Calculated properties

| Compound | Space group | System | Method | Remark | Result |
|---|---|---|---|---|---|
| La2ZrSe5 | Pnma | at 300 K | r2SCAN+rVV10 | - | percentage ratio of third-order to harmonic forces under classical thermal sampling 16; 4ph percentage of the scattering rate of heat-carrying modes 10; tunnelling contribution as a percentage of thermal conductivity 17 |
| Ta4TiW | C2/m, No. 12 | - | r2SCAN | - | electronic DOS at the Fermi energy 1.13 per eV per atom |
| Sr2ZnIn7 | P-4m2 | - | r2SCAN | - | ρ_calc 6.25 g/cm3 |
| AsTeSe glass (atomic ratio As:Te:Se = 8:36:56) | - | - | r2SCAN+rVV10 | - | volumetric mass density 4.916 g/cm3; elastic modulus 15.515 GPa; average coordination number Z 2.183; mean bond distance 2.549 Å |
| CaCu2S2 | P-3m1, No. 164 | - | r2SCAN | - | electron DOS mass m_de 0.23 mₑ; effective conduction band density of states (300 K) 2.7e+18 per cm³; ΔE to next CB 0.86 eV; effective mass of holes 0.83 mₑ; valence band DOS mass 1.5 mₑ; VB effective density of states at 300 K 4.5e+19 per cm³ |
| F9LiRb3Zn2 | P-3m1, No. 164 | - | r2SCAN | - | volume per atom 14 A^3/atom |
| antiperovskite CInSc3 | Pm-3m, No. 221 | - | r2SCAN | - | Sc 3d orbital occupancy per atom 1.7; E_F-referenced center of mass of the occupied Sc 3d partial DOS -1.87 eV; In 5s orbital occupancy per atom 1.2; E_F-referenced center of mass of the occupied In 5s partial DOS -5.70 eV; In 5p orbital occupancy per atom 2.9; E_F-referenced center of mass of the occupied In 5p partial DOS -1.51 eV |
| Al–B–Zr–O–N glass (29.6 at.% Al, 10.6 at.% B, 2.1 at.% Zr, 44.5 at.% O and 13.3 at.% N) | - | - | r2SCAN+rVV10 | a learned potential made the glass | phonon heat capacity C_v(500 K) in the harmonic approximation 0.997 kJ/(kg K); phonon heat capacity C_v(600 K) in the harmonic approximation 1.06 kJ/(kg K) |